## B5PN2Sb2 (Imm2)
PET-OMAD-S (machine-learned potential) results
formation energy per atom: 0.34 eV per atom

## Tl2C2O4 (P2_1/c)
DFT (r2SCAN) results
formation energy per atom: -1.13 eV per atom

## BaMnBr5 (C2/c)
r2SCAN+U+rVV10 results
formation energy per atom: -1.56 eV per atom

## Co4Ni2Al5In (I4/mmm)
DFT-PBEsol results
formation energy per atom: -0.48 eV per atom

## MgHg2Se2Te (Imm2)
DFT (LDA) results
remark: doubtful: it includes the strain energy of another functional's geometry
formation energy per atom: -0.44 eV per atom

## KBa3Ni2Sb2O12 (R3m)
DFT (r2SCAN) results
formation energy per atom: -1.96 eV per atom

## CuHg2AlS4 (I-4)
r2SCAN+D4 results
formation energy per atom: -0.65 eV per atom

## Li3SbO4 (I4/mmm)
WC results
formation energy per atom: -1.81 eV per atom